Simulation summary

Compound & Symmetry & Method & Volume of the unit cell [Å³] & Number of formula units Z \\
\hline
Ta5MoC6 & C2/m & optB88-vdW & 267.6 & 2 \\